With SCAN, we obtain for tetragonal Cs$_2$SnBr$_4$Cl$_2$ in I4/mmm, no. 139 a calculated bandgap of 2.0 eV.

Calculations on monoclinic Al$_6$P$_3$SbAs$_2$ in Pm, no. 6 with TPSS (remark: doubtful: it includes the strain energy of another functional's geometry) yield an energy of mixing ΔE$_{mix}$ (reference states: Al$_2$PAs and Al$_2$PSb, both in space group Pm) of 12.99 meV/atom.

Calculations on CuZnI3 (copper zinc iodide) in Cm with r2SCAN+rVV10 yield a shear elastic modulus of 12 GPa and an E of 30 GPa.

With r2SCAN, we obtain for BaZn2S3 in Cmcm a formation energy per atom of -1.4 eV/atom.